BaNiSn3 [I4mm] / r2SCAN / energy above the hull (EAH) 10 meV atom⁻¹ / cohesion energy 3.79 eV atom⁻¹ / density of states at the Fermi level 0.38 per eV per atom / bare Sommerfeld coefficient 4.50 mJ/(mol K²) / volumetric mass density 7.16 g/cc / spin-orbit-corrected formation energy per atom -0.491 eV atom⁻¹
CoGe3Pd3Ti2 [Amm2] / PBEsol+DMFT / coefficient of the T-linear term in the electronic heat capacity 42.732 mJ/(mol K²)
Hf3O8Sn [P2] / r2SCAN, harmonic / high-to-low edge ratio of the lowest-lying vibrational band gap at the r2SCAN level (1 if no gap opens) 1 / zero-point energy (r2SCAN) 67.2 meV atom⁻¹ / r2SCAN vibrational entropy at 298 K 233 J/(mol K)
CuMnSi4Y2 [Amm2] / PBEsol+DMFT / coefficient of the T-linear term in the electronic heat capacity 28.120 mJ/(mol K²)
B2Ir5Y3 [P4/mbm] / r2SCAN / energy above the hull (EAH) 62 meV atom⁻¹ / cohesion energy 6.83 eV atom⁻¹ / density of states at the Fermi level 0.23 per eV per atom / bare Sommerfeld coefficient 5.5 mJ/(mol K²) / volumetric mass density 13.16 g/cc / spin-orbit-corrected formation energy per atom -0.773 eV atom⁻¹
Hf2N2O [I4/mmm] / PBEsol / frequency of the lowest Γ-point optical mode (negative values denote imaginary frequencies) 170.7 cm-1 / ε∞ (isotropic average) 5.417 / isobaric heat capacity at 300 K 93.45 J/(mol K) / entropy at 298.15 K 104.70 J/(mol K) / static refractive index n(0) averaged over directions 2.327 / birefringence n∥ − n⊥ relative to the optic axis -0.438
orthorhombic BaCu2S2 / r2SCAN / 50 K vibrational entropy 24.0 J/(mol K) / 100 K vibrational entropy 69.5 J/(mol K) / 200 K vibrational entropy 138.5 J/(mol K) / 298 K vibrational entropy 184.5 J/(mol K) / 600 K vibrational entropy 269.0 J/(mol K) / 1000 K vibrational entropy 332.0 J/(mol K)
CaAgZnGa2 [I-4m2] / r2SCAN / energy above the hull (EAH) 36 meV atom⁻¹ / cohesion energy 2.77 eV atom⁻¹ / density of states at the Fermi level 0.40 per eV per atom / bare Sommerfeld coefficient 4.65 mJ/(mol K²) / volumetric mass density 5.95 g/cc